Calculated properties

compound; symmetry; method; result
Nb1 O4 Zr1; R-3m, rhombohedral; GGA-PBE; "unit cell volume (hexagonal axes, Z = 3) 196.1 Å³; volume per atom 10.90 Å³"
Mg1 Rh3 Sc2; P-3m1, trigonal; r2SCAN meta-GGA; "unit cell volume 95.34 Å³; number of atoms in the cell 6"
Co2 Pt2 Rh1; I4mm, tetragonal; r2SCAN meta-GGA; "volume of the conventional unit cell 134.9 Å³; number of formula units Z 2"
Cs2 I9 Rb7; Fmmm, orthorhombic; GGA-PBE; unit cell volume (Z = 4) 6116 Å³
zinc-blende BP; F-43m, cubic; GGA-PBEsol; volume of the unit cell (Z = 4) 92.21 Å³
Ag2 Ba3 Sb4; C2/m, monoclinic; HISS; "volume of the conventional unit cell 602.1 Å³; number of atoms in the cell 18; volume per atom 33.45 Å³"
Cd1 O1; Fm-3m, cubic; GGA-PBEsol; "cell volume V 104.0 Å³; number of formula units Z 4"
C5H10ClNO; P212121, orthorhombic; r²SCAN+rVV10; "unit cell volume 653.8 Å³; number of formula units Z 4"
NaLiSeO4; F-43m; MACE-MPA-0+D3(BJ) (machine-learned potential); "volume of the unit cell 519.4 Å³; number of atoms in the cell 28"
Ge5 N8 Si1; I-4, tetragonal; GGA-PBEsol; "volume of the conventional unit cell 308.1 Å³; number of formula units Z 2"
Cs3GaAs2; C2/c; PBEsol+D3(BJ); "unit-cell volume 963.0 Å³; number of formula units Z 4"
Cd2 Pb1 S1 Se3 Zn1; Pm, monoclinic; BLYP; unit cell volume (Z = 1) 245.6 Å³